We ran DFT (r2SCAN) on the Al_Ir–Ir_Al double antisite in IrAl₃ (No. 194) (charge: 0) and found that its ΔE for site exchange of a nearby atom pair is 1.75 eV.
When the Al_Hf–Hf_Al double antisite in Hf₂Al₃ (No. 43) (charge: 0) is calculated with DFT (r2SCAN), the ΔE for site exchange of a nearby atom pair is 2.65 eV.
We ran DFT (r2SCAN) on the Ni_Pd–Pd_Ni double antisite in NiPd₄ (No. 139) (charge: 0) and found that its ΔE for site exchange of a nearby atom pair is 0.26 eV.
When Al and Si on each other's sites in Al4SiO8 (C2/m) (charge: 0) is calculated with DFT (r2SCAN), the ΔE for site exchange of a nearby atom pair is -0.18 eV.
When the Ga_Mg–Mg_Ga double antisite in YMgGa (No. 189) (charge: 0) is calculated with DFT (r2SCAN), the ΔE for site exchange of a nearby atom pair is 1.18 eV.
When the W_Zn–Zn_W double antisite in ZnWO₄ (No. 13) (charge: 0) is calculated with DFT (r2SCAN), the ΔE for site exchange of a nearby atom pair is 3.69 eV.
We ran DFT (r2SCAN) on the Ga_La–La_Ga double antisite in La₂GaN₃ (No. 15) (charge: 0) (remark: ends as another defect, in which an exchanged atom lies far from the site that it was given) and found that its ΔE for site exchange of a nearby atom pair is 4.10 eV.
We ran DFT (r2SCAN) on B and Cu on each other's sites in chalcopyrite CuBSe2 (I-42d) (charge: 0) and found that its ΔE for site exchange of a nearby atom pair is 2.21 eV.
We ran DFT (r2SCAN) on Ag and Zn on each other's sites in Sr3Ag2Zn9 (Immm) (charge: 0) and found that its ΔE for site exchange of a nearby atom pair is 0.03 eV.
We ran r2SCAN+rVV10 on the Ba_Mg–Mg_Ba double antisite in Ba₂MgP₂ (No. 36) (charge: 0) and found that its ΔE for site exchange of a nearby atom pair is 1.98 eV.
We ran DFT (r2SCAN) on Al and Si on each other's sites in Mn3Al9Si (P63/mmc) (charge: 0) and found that its ΔE for site exchange of a nearby atom pair is 0.57 eV.
We ran DFT (r2SCAN) on Ca and Nb on each other's sites in Ca2NbN3 (C2/c) (charge: 0) and found that its ΔE for site exchange of a nearby atom pair is 1.92 eV.
When the B_Ta–Ta_B double antisite in Ta₅B₆ (No. 65) (charge: 0) is calculated with DFT (r2SCAN) (remark: ends as another defect, in which an exchanged atom lies far from the site that it was given), the ΔE for site exchange of a nearby atom pair is 8.88 eV.
We ran DFT (r2SCAN) on Cu and Pt on each other's sites in L11 PtCu (R-3m) (charge: 0) and found that its ΔE for site exchange of a nearby atom pair is 0.48 eV.